With HSE06, we obtain for Cl on the O site in post-titanite CaGe$_2$O$_5$ (Wyckoff position 4g (0.16, 0.06, 0)) (remark: further charges may be stable) a trap level E$_t$ − E$_v$ (0/+1) of 4.83 eV and a trap depth E$_c$ − E$_t$ (0/+1) of 0.04 eV.
Calculations on CuGaGeS$_4$ (space group I$\bar{4}$, No. 82) with r²SCAN (remark: signs depend on the cell's orientation) yield an electronic term of the EO tensor element r$_{41}$ of -1.86 pm/V, an electronic term of the EO tensor element r$_{63}$ of -1.78 pm/V, an electronic term of the EO tensor element r$_{13}$ of -0.60 pm/V and an electronic term of the EO tensor element r$_{51}$ of -0.62 pm/V.
With r²SCAN, we obtain for the cesium gold chloride Cs$_4$Au$_2$Cl (space group Fdd2, No. 43) an electron population outside the atomic regions per formula unit of 0.20.
Calculations on W$_6$PCl$_{17}$ (space group C2, No. 5) (T/K = 300) with r²SCAN+U+rVV10 yield a κ$_L$ along a in a single 100 nm grain of 0.56 W/m-K, a phonon thermal conductivity in the b direction inside one 100 nm grain of 0.38 W/m-K and a phonon thermal conductivity in the c direction inside one 100 nm grain of 0.84 W/m-K.
With SevenNet-0 (machine-learned potential), we obtain for Ca2Rh6GaSnGe2 (space group P-6m2) (remark: doubtful: the cell and its end members may not have kept one structure) a mixing enthalpy with respect to P$\bar{6}$m2 CaRh$_3$GaGe and P$\bar{6}$m2 CaRh$_3$SnGe of -3.549 meV atom⁻¹.
Calculations on F on the O site in Nd(IO$_3$)$_3$ (space group P2$_1$/c, No. 14) (reduced coordinates (0.13, 0.6, 0.49), position 4e) with DD-RSH-CAM (remark: 4f levels left out) yield a trap level E$_t$ − E$_v$ (-1/+1) of 3.42 eV and a trap depth E$_c$ − E$_t$ (-1/+1) of 2.88 eV.
Calculations on Mo(110) bonded to Si-terminated RuSi(111) (caesium chloride structure) with r²SCAN+rVV10 yield an interface separation energy of 4.16 J m⁻², a work of adhesion (lesser of the work of separation and twice the metal surface energy) of 4.16 J m⁻², a contact angle θ of 76 ° and an interface spacing of 1.85 Å.
Calculations on Si$_{0.51}$B$_{0.25}$Zr$_{0.17}$Ca$_{0.07}$O$_{1.18}$N$_{0.42}$ glass with r²SCAN with HSE06's shift (remark: a learned potential made the glass) yield a computed E$_g$ (Tauc) of 4.344 eV and a real part of the refractive index at 633 nm of 1.764.
Calculations on cotunnite-type BaBr$_2$ with r²SCAN+rVV10 yield a dE_g/dP of -77.6 meV/GPa, a computed ∂E$_g$/∂(ln V) of 2.38 eV, a computed volume deformation potential of the minimum direct band gap of 2.38 eV and a bulk modulus B of 30.6 GPa. As measured, it has a bulk modulus of 38.6 GPa.
With r²SCAN, we obtain for the Hf-Rh-Au compound HfRhAu$_2$ (space group P4/nmm, No. 129) a perceptual lightness L* of 74, an a* of -1, a CIELAB yellow-blue coordinate b* of -5 and a C* (CIELAB color) of 5.
Calculations on C on the N site in Al$_{42.86}$N$_{14.29}$O$_{42.86}$ glass with HSE06 (remark: this method missed its lab check in oxides; a learned potential made the glass; only 3 of 6 sites gave a value) yield a SD of vertical charge transition level from E$_{VBM}$ across defect sites (q: 0 → +1) of 0.36 eV.
With r²SCAN+rVV10, we obtain for Cd3ZnTe4 (space group P-43m) a shear elastic modulus of 16 GPa and a Young's modulus E of 42 GPa.
With r²SCAN, we obtain for KFe2S3 (space group Cmcm) (at 300 K) a third-order anharmonic force in classically sampled thermal configurations as a percent of the harmonic force of 21, a Γ$_{4ph}$ as a percentage of Γ$_{total}$ for heat-carrying phonons of 33 and a percent of lattice heat conduction due to interband phonon tunneling of 12.
Calculations on the indium germanide InGe$_2$ (space group Cmcm, No. 63) with r²SCAN yield an average volume per atom of 24 Å^3/atom.
Calculations on the cesium rubidium magnesium hydride Cs$_2$RbMgH$_5$ (space group Immm, No. 71) with r²SCAN yield a hole mass parallel to the c-axis of 0.78 m₀, a m$_h$* along b of 1.3 m₀ and a hole mass along the a-axis of 6.7 m₀.
Calculations on the V-W-Re-Al compound V$_3$WRe$_5$Al (space group I4/mmm, No. 139) with r²SCAN yield a shear elastic modulus of 148 GPa and a Young's modulus E of 381 GPa.
Calculations on the calcium platinum zinc germanide Ca$_2$Pt$_3$ZnGe$_4$ (space group P$\bar{4}$m2, No. 115) with r²SCAN yield an unscreened Drude ħω_p of 5.20 eV, a lowest of the three principal unscreened plasma energies of 4.14 eV, a lowest volume plasmon energy E$_p$ of 14.62 eV, a plasmonic FOM (−Re ε/Im ε) at 633 nm of 0.57, a percentage of solar radiation absorbed by an opaque slab of 37 % and a luminous transmittance T$_{lum}$ for a 10 nm thin film of 38 %.
With r²SCAN, we obtain for the calcium gallium nitride Ca$_3$GaN$_3$ (space group P6$_3$/m, No. 176) (T/K = 300) a phonon frequency below which 50% of the heat is carried of 66 cm-1 and a phonon frequency below which 90% of the heat is carried of 180 cm-1.
Calculations on SrNiTeO$_6$ (space group P312, No. 149) ((0001) in-plane biaxial strain of +3.6%, no out-of-plane cell relaxation) with PBEsol+U yield a one-third of the trace of the high-frequency dielectric tensor of 5.605 and a directionally averaged long-wavelength refractive index of 2.368.
With r²SCAN+rVV10 with HSE06 band edges, we obtain for a Te monovacancy in Dy$_4$Te$_3$S$_4$ (space group C2/m, No. 12) (site multiplicity 4, Wyckoff letter i, coordinates 0.37, 0, 0.63) (remark: further charges may be stable) an E$_{ZPL}$ (hole capture, initial charge -2) of 1.68 eV, a lattice reorganization energy λ (h⁺ capture, initial q = -2) of 0.37 eV, an average vibrational quantum for hole capture by a center of charge -2 of 15 meV, a lower limit on the Huang–Rhys factor for hole capture by a center of charge -2 of 25.6, a classical hole capture barrier (q = -2) of 1.15 eV and a luminescence band maximum for radiative capture of a hole by the defect with charge -2 of 1.31 eV.
With r²SCAN+rVV10, we obtain for C$_{12}$H$_6$N$_{18}$ORb$_2$ (space group C2/c, No. 15) a mean atoms-in-molecules (AIM) charge on Rb of 0.90 e, a mean atoms-in-molecules (AIM) charge on C of 1.74 e, a mean atoms-in-molecules (AIM) charge on O of -1.25 e, a mean atoms-in-molecules (AIM) charge on N of -1.38 e and a mean atoms-in-molecules (AIM) charge on H of 0.57 e.
With r²SCAN+rVV10, we obtain for trigonal Ge$_2$Sb$_2$Te$_5$(01$\bar{1}$1) surface (Te termination above Ge) a surface energy σ of 0.4 J m⁻².
With r²SCAN, we obtain for ordered Cd$_{0.75}$Zn$_{0.25}$S (space group P$\bar{4}$3m, No. 215) a shear elastic modulus of 20.4 GPa, a Young's modulus E of 55.4 GPa, a Poisson's ratio ν of 0.36, a mass density of 4.63 g/cm3, a bulk modulus B of 64.4 GPa and an A$_U$ of 1.1.
With r²SCAN, we obtain for PbCd$_3$Se$_2$Te$_2$ (space group Cm, No. 8) an enthalpy of formation of -0.6 eV atom⁻¹.
With r²SCAN+U, we obtain for the calcium copper tin oxide CaCu$_3$Sn$_4$O$_{12}$ (space group Im$\bar{3}$, No. 204) an enthalpy of formation of -1.8 eV atom⁻¹.
With strained cells' stresses (r²SCAN+rVV10), we obtain for LiGaTeS (space group Pna2$_1$, No. 33) (temperature: 600, bands: hse06, carriers: electrons, doping: 19) a longitudinal modulus used as AMSET input of 65 GPa.
Calculations on C$_{10}$H$_{14}$CuN$_2$O$_6$Se (space group P$\bar{1}$, No. 2) with r²SCAN+rVV10 yield a density-of-states mass of conduction electrons of 22 m₀, an effective conduction band density of states (300 K) of 2.6e+21 cm^-3, a CB1–CB2 separation within the CBM spin channel of 0.12 eV, a hole DOS effective mass of 19 m₀, an effective DOS N$_v$ (T = 300 K) of 2.1e+21 cm^-3 and an energy separation to the next valence band of the same spin of 0.26 eV.
Calculations on conduction-band electrons in ordered MgSe$_{0.5}$S$_{0.5}$ (space group R$\bar{3}$m, No. 166) with r²SCAN+SOC yield a S at carrier concentration 1e+18 cm⁻³ and T = 600 K of -539 μV K⁻¹, a S at carrier concentration 1e+19 cm⁻³ and T = 600 K of -342 μV K⁻¹, a S at carrier concentration 1e+20 cm⁻³ and T = 600 K of -159 μV K⁻¹ and a S at carrier concentration 1e+21 cm⁻³ and T = 600 K of -46 μV K⁻¹.
With r²SCAN, we obtain for PbCdSnS3 (space group P3m1) (-0.75% biaxial strain in the (0001) plane) a lowest optical phonon frequency at Γ (imaginary shown as negative) of 46.08 cm-1.
With r²SCAN, we obtain for the Hf-Pt-Au compound Hf$_2$Pt$_2$Au (space group P4/mbm, No. 127) a mean atoms-in-molecules (AIM) charge on Hf of 1.92 e, a mean atoms-in-molecules (AIM) charge on Pt of -1.57 e and a mean atoms-in-molecules (AIM) charge on Au of -0.71 e.
With r²SCAN+rVV10 shifted to the HSE06 gap, we obtain for the barium strontium silver antimonide BaSrAg$_2$Sb$_2$ (space group P$\bar{3}$m1, No. 164) a computed absorption threshold measured from the band-gap energy of 0.63 eV, an E$_{onset}$ (direct absorption, α = 10/μm) of 1.87 eV, an α$_{direct}$ at λ = 589 nm of 22 per μm and an ideal solar conversion efficiency of a 0.5 micron thick PV cell without phonon-assisted absorption of 7.8 %.
Calculations on the strontium magnesium arsenide SrMg$_2$As$_2$ (space group P$\bar{3}$m1, No. 164) (T/K = 300) with r²SCAN+rVV10 yield a median heat-carrier MFP of 40 nm, a median speed of heat-carrying phonons of 2.6 km/s and a median relaxation time τ of the heat carriers of 16 ps.